Calculated properties

| crystal | symmetry | theory | Fröhlich coupling α of the electrons | binding of the electrons' large polaron [meV] | electronic permittivity behind the polarons | static permittivity behind the polarons | mean energy of the longitudinal polar phonons [meV] |
|---|---|---|---|---|---|---|---|
| orthorhombic SrZrO3 | Pnma | r2SCAN meta-GGA | 2.54 | 194.3 | 4.25 | 35.7 | 74 |